Computed values

We ran r2SCAN on CaNdNiO4 (space group I4mm) (remark: 4f moments left out) and found that its largest local moment is 0.93 Bohr magnetons, its magnetization is 0.00 T, its magnitude of the spin polarization at the Fermi level is 0.00 % and its energy change from FM to the most stable non-FM ordering is -5 meV per magnetic atom. When BaBiF7 (space group P2_1/c) is calculated with r2SCAN, the F 2p orbital occupancy per atom is 5.6 and the centre of gravity of the occupied F 2p states with respect to the top of the valence band is -1.49 eV. We ran r2SCAN on YCr2B6 (space group Immm) (no spin) and found that its compression modulus is 244 GPa. When C2SiSnTi4 (space group P-6m2) (+1% uniaxial strain along [11-20], other dimensions held) is calculated with r2SCAN+D3(BJ)-ATM, the DOS within ~0.2 eV of E_F is 0.393 states/eV per atom, the strain-induced change in total energy is 1.244 meV per atom and the applied uniaxial stress (σ > 0 for tension) is 2.942 GPa.